Calculations on D019 Ti3Sn (space group P63/mmc) with optB88-vdW yield a volume of the unit cell of 142.5 Å³ and a number of atoms in the cell of 8.
Calculations on GeSi<sub>7</sub> (space group #215) with DFT-PBE yield a unit-cell volume of 167.1 Å³, a number of formula units Z of 1 and a volume per atom of 20.89 Å³.